First-principles data

r²SCAN, quasi-harmonic to first order gives Ca4LuO(BO3)3 (space group Cm) a mean linear thermal expansion at 300 K by r2SCAN of 8.3 10⁻⁶/K, a mean linear thermal expansion from 300 to 1000 K by r2SCAN of 9.7 10⁻⁶/K, a mean Grüneisen parameter at 300 K by r2SCAN of 1.16 and a thermal pressure coefficient at 300 K by r2SCAN of 2.70 MPa/K.
r²SCAN, quasi-harmonic to first order predicts that Be2GeO4 (space group I-42d) has a mean linear thermal expansion at 300 K by r2SCAN of 4.1 10⁻⁶/K, a mean linear thermal expansion from 300 to 1000 K by r2SCAN of 6.6 10⁻⁶/K, a mean Grüneisen parameter at 300 K by r2SCAN of 0.77 and a thermal pressure coefficient at 300 K by r2SCAN of 2.19 MPa/K.
r²SCAN, quasi-harmonic to first order gives double perovskite LiBa2ReO6 (space group Fm-3m) a mean linear thermal expansion at 300 K by r2SCAN of 18.9 10⁻⁶/K, a mean Grüneisen parameter at 300 K by r2SCAN of 2.10 and a thermal pressure coefficient at 300 K by r2SCAN of 5.15 MPa/K.
r²SCAN, quasi-harmonic to first order gives platinum scandium oxide (Pt2Sc2O7) (space group Fd-3m) a mean linear thermal expansion at 300 K by r2SCAN of 7.3 10⁻⁶/K, a mean linear thermal expansion from 300 to 1000 K by r2SCAN of 8.8 10⁻⁶/K, a mean Grüneisen parameter at 300 K by r2SCAN of 1.75 and a thermal pressure coefficient at 300 K by r2SCAN of 4.83 MPa/K.